## P-for-N substitution at the Pt/GaN interface, Pt(001) on GaN(0001), at a coverage of 0.71 × 10¹⁴ atoms cm⁻²
r2SCAN results
remark: carriers limit the shift; an idealized interface; this method failed its lab check on Si and Ge
Schottky barrier height change for electrons relative to the clean interface: -0.49 eV